r²SCAN predicts that KNaOs₂O₆ (Imma) has a total magnetic moment per formula unit of 0.07 Bohr magnetons.
r2SCAN+rVV10 gives La₂Te (P4/nmm) a total magnetic moment per formula unit of 0.00 Bohr magnetons.
r²SCAN predicts that Li₂TeO₄ (P4₁22) has a total magnetic moment per formula unit of 0.00 Bohr magnetons.
r²SCAN predicts that ZrNb₃FeN₅ (Imm2) (remark: another spin order may be lower) has a total magnetic moment per formula unit of 2.73 Bohr magnetons.
r2SCAN+rVV10 predicts that TlBiPo₂ (R-3m) has a total magnetic moment per formula unit of 0.00 Bohr magnetons.
r²SCAN gives K₂MgSnO₄ (P2/m) a total magnetic moment per formula unit of 0.00 Bohr magnetons.
r2SCAN+rVV10 gives In₂SeS (Cc) a total magnetic moment per formula unit of 0.00 Bohr magnetons.
r²SCAN predicts that Eu₂BiO₂ (I4/mmm) (remark: the magnetic order is undecided) has a total magnetic moment per formula unit of 12.55 Bohr magnetons.
r²SCAN predicts that FeCo₃Ga₄ (P4/mmm) has a total magnetic moment per formula unit of 0.00 Bohr magnetons.
PBEsol gives La₄FeIr₅ (C2/m) a total magnetic moment per formula unit of 0.00 Bohr magnetons.
rev-vdW-DF2 predicts that SrNF (P-3m1) has a total magnetic moment per formula unit of 0.00 Bohr magnetons.
r²SCAN gives Pd5CuHg3 (Cmmm) a total magnetic moment per formula unit of 0.00 Bohr magnetons.
PBEsol predicts that W₃Mo₃Co₇ (R3m) (remark: another spin order may be lower) has a total magnetic moment per formula unit of 1.18 Bohr magnetons.
HSE06 gives BaC₂O₅ (Pna2₁) a total magnetic moment per formula unit of 0.00 Bohr magnetons.
HSE06 predicts that V₃S₄ (C2/m) (remark: not the ground state) has a total magnetic moment per formula unit of 2.08 Bohr magnetons.
r²SCAN gives RbIrAsO₆ (P312) (remark: another spin order may be lower) a total magnetic moment per formula unit of 2.87 Bohr magnetons.
r²SCAN gives LuAgSb₂ (P4/nmm) a total magnetic moment per formula unit of 0.00 Bohr magnetons.
PBEsol predicts that PtCo2Ni (P4/mmm) has a total magnetic moment per formula unit of 4.82 Bohr magnetons.
WC predicts that L10 NiPt (P4/mmm) has a total magnetic moment per formula unit of 1.08 Bohr magnetons.
r2SCAN+rVV10 predicts that CuCrSe2 (R3m) has a total magnetic moment per formula unit of 0.00 Bohr magnetons.
r2SCAN+rVV10 predicts that Rb₆PdH₂ (I4/mmm) (remark: the magnetic order is undecided) has a total magnetic moment per formula unit of 0.29 Bohr magnetons.
r²SCAN predicts that ZnNi(CN)₂ (P3m1) has a total magnetic moment per formula unit of 0.00 Bohr magnetons.
r²SCAN predicts that MnNi₄Zn₅ (P4/mmm) has a total magnetic moment per formula unit of 0.00 Bohr magnetons.
r²SCAN predicts that SrCuGe (P63/mmc) has a total magnetic moment per formula unit of 0.00 Bohr magnetons.
r2SCAN+rVV10 gives Ti₃Fe₄P₈ (P-3m1) a total magnetic moment per formula unit of 5.95 Bohr magnetons.
r²SCAN gives LaMnAgGe2 (I-4m2) a total magnetic moment per formula unit of 4.1 Bohr magnetons.
r²SCAN predicts that Nb₃ReAu₂ (P2/m) has a total magnetic moment per formula unit of 0.00 Bohr magnetons.
HSE06 predicts that CuRuO4 (Cmmm) has a total magnetic moment per formula unit of 0.00 Bohr magnetons.
r2SCAN+rVV10 predicts that PrIF2 (R-3m) (remark: 4f moments left out) has a total magnetic moment per formula unit of 0.00 Bohr magnetons.
HSE06 predicts that CaZn₃RuO₆ (R-3c) (remark: another spin order may be lower) has a total magnetic moment per formula unit of 2.00 Bohr magnetons.
PW91+U predicts that SrEuCuO4 (I4mm) (remark: another spin order may be lower) has a total magnetic moment per formula unit of 6.00 Bohr magnetons.
r²SCAN gives Fe₅Ni₆Ge (Immm) a total magnetic moment per formula unit of 18.04 Bohr magnetons.